{"formula": "HgN3", "sg": "P21/c, #14", "xc": "r²SCAN+SOC", "bandgap (r2SCAN, SOC included) [eV]": 2.47}
{"formula": "Pd3Te2Se2", "sg": "C2/m, #12", "xc": "r²SCAN", "mean Pd Bader volume [Å³]": 17.9, "mean Te Bader volume [Å³]": 28.7, "mean Se Bader volume [Å³]": 25.7}
{"formula": "Ta8Mn", "sg": "I4/mmm, #139", "case": "(100) facet, no spin", "xc": "r²SCAN", "E_vac − EF [eV]": 3.90}
{"formula": "MgSe", "sg": "P-62m, #189", "lab value": "MgSe (phase not stated): formation enthalpy -272.9 kJ/mol", "xc": "r²SCAN", "ΔHf [eV atom⁻¹]": -1.17}
{"formula": "Cs4AuH3", "sg": "Fmmm, #69", "case": "Fmm2 order", "xc": "PET-OMat-S (machine-learned potential)", "volume [Å³ per atom]": 38.4}
{"formula": "PdAsTe", "sg": "P213, #198", "xc": "r²SCAN", "As-site Vzz [×10²¹ V/m²]": 13.2, "quadrupole asymmetry parameter for arsenic": 0.00, "modulus of the arsenic nuclear quadrupole coupling e²Qq/h [MHz]": 99.6, "maximum arsenic nuclear quadrupole resonance (NQR) frequency [MHz]": 49.8, "Te-site Vzz [×10²¹ V/m²]": 13.2, "quadrupole asymmetry parameter for tellurium": 0.00}
{"formula": "Sr2LuSbO6", "sg": "C2/m, #12", "xc": "SevenNet-0 (machine-learned potential)", "remark": "without LO-TO splitting", "maximum zone-center phonon frequency (no LO-TO splitting) [1/cm]": 722}
{"formula": "Fm-3m BaO(100) on Pnma GeS(001)", "xc": "r²SCAN+rVV10", "W_sep [J m⁻²]": 0.245, "shortest nearest-neighbour distance across the interface [Å]": 3.13, "interfacial dipole shift [eV]": -0.869}
{"formula": "GeBi2Se4", "sg": "R-3m, #166", "case": "two-dimensional structure, 1 layer", "xc": "rVV10", "cleaving energy [J m⁻²]": 0.41}
{"formula": "CdO", "sg": "I4/mcm, #140", "xc": "r²SCAN+D3(BJ)", "calculated E_LUMO − E_HOMO [eV]": 0.115}
{"formula": "La4GaSbO", "sg": "Cmcm, #63", "xc": "r²SCAN+rVV10", "resistivity × MFP, worst axis [×10⁻¹⁶ Ω m²]": 45.5, "transport spin polarisation [%]": 13}
{"formula": "glassy tin zinc oxide (Zn/(Sn+Zn) = 0.26)", "xc": "r²SCAN+rVV10", "remark": "a learned potential made the glass; this method failed its lab check; its conductivities tend to be low", "Allen-Feldman thermal conductivity at 600 K [W m-1 K-1]": 0.942}